Calculated properties

When Ba2Mg3AgSn4 [#115] is calculated with r2SCAN, the energy above the ground-state hull is 52 meV/atom, the cohesive energy per atom is 3.01 eV/atom, the electronic DOS g(E_F) is 0.33 per eV per atom, the γ_band is 7.8 mJ/(mol K²), the volumetric mass density is 5.40 g cm⁻³ and the spin-orbit-corrected formation energy per atom is -0.497 eV/atom.